| formula | functional | remark | insulator density [g/cm3] | insulator ε_∞ |
|---|---|---|---|---|
| amorphous La0.6Tm0.4O1.5 on 4H-SiC | r2SCAN meta-GGA | a learned potential made the glass | 7.094 | 4.054 |